Simulation summary

compound; functional; remark; refractive index; birefringence
double perovskite AlCa2NbO6; HSEsol; of the electrons alone, at long wavelengths; 2.00; 0.0138